intermetallic CaPtAu<sub>2</sub>Ga<sub>4</sub> (R-3m, no. 166) by r²SCAN -> 4p orbital population per Ga atom (occupied states) 2.2, occupied Ga 4p band center relative to the Fermi level -3.72 eV
intermetallic MnCuAu<sub>2</sub> (P4/mmm, no. 123) by r²SCAN -> 3d orbital population per Mn atom (occupied states) 5.5, occupied Mn 3d band center relative to the Fermi level -3.45 eV, 3d orbital population per Cu atom (occupied states) 9.8, occupied Cu 3d band center relative to the Fermi level -2.57 eV, 5d orbital population per Au atom (occupied states) 9.7, occupied Au 5d band center relative to the Fermi level -5.01 eV
intermetallic Cu<sub>2</sub>Au<sub>2</sub>Zn (C2/m, no. 12) by r²SCAN -> 3d orbital population per Cu atom (occupied states) 9.8, occupied Cu 3d band center relative to the Fermi level -2.71 eV, 5d orbital population per Au atom (occupied states) 9.8, occupied Au 5d band center relative to the Fermi level -5.05 eV, 3d orbital population per Zn atom (occupied states) 10, occupied Zn 3d band center relative to the Fermi level -7.76 eV
CaLa2PtO6 (P21/c) by r²SCAN -> 5d orbital population per La atom (occupied states) 1.2, centroid of the occupied La 5d PDOS (E<sub>VBM</sub> = 0) -3.14 eV, 4f orbital population per La atom (occupied states) 0.2, centroid of the occupied La 4f PDOS (E<sub>VBM</sub> = 0) -2.18 eV, 5d orbital population per Pt atom (occupied states) 7.6, centroid of the occupied Pt 5d PDOS (E<sub>VBM</sub> = 0) -3.52 eV